Computed values

Task: estimate the r²SCAN result for PZT 25/75 (Pb4ZrTi3O12) (I4mm, tetragonal) (remark: signs depend on the cell's orientation).
Answer: Pockels tensor component r51 (electronic part) -1.82 pm/V, Pockels tensor component r13 (electronic part) -1.73 pm/V and Pockels tensor component r33 (electronic part) 0.07 pm/V

Task: estimate the r²SCAN result for lithium aluminum diselenide (LiAlSe2) (Pna21, orthorhombic).
Answer: dominant Raman mode frequency 165 1/cm, integrated intensity of the strongest Raman line as a percentage of the total 49, Raman efficiency dS/dΩ of the most intense line 300 ×10⁻⁹ per cm per sr, combined scattering efficiency of all Raman-active modes 610 ×10⁻⁹ per cm per sr and mean ε_∞ 4.55

Q: What does PBEsol give for Sr2TaNbO7 (Amm2)?
A: The conduction-band effective mass is 0.68 mₑ.

Task: estimate the r²SCAN+D3(BJ)-ATM result for Be2ZnCdSe4 (Pm, monoclinic).
Answer: volume per atom 20.8 Å3/atom

Q: What does HSE06 give for magnesium substituting for gallium (Mg_{Ga}) in α-Ga4GeO8 (C2/m, monoclinic) (4i position, fractional coordinates 0.24, 0, 0.64) (remark: further charges may be stable)?
A: The FWHM at room temperature of the luminescence from electron capture by a centre of charge 0 is 0.74 eV.

Q: What does r²SCAN give for Na4Zr2Ge3O12 (R-3c)?
A: The calculated minimum direct band gap is 4.52 eV.

Task: estimate the r²SCAN result for Zr5Co19P12 (P-62m, hexagonal).
Answer: D(E_F) 0.42 per eV per atom

Q: What does r²SCAN give for NiHf2S4 (Cm, monoclinic)?
A: The Ni RMS displacement per axis at 0 K is 0.045 angstrom, the Hf RMS displacement per axis at 0 K is 0.032 angstrom and the S RMS displacement per axis at 0 K is 0.046 angstrom.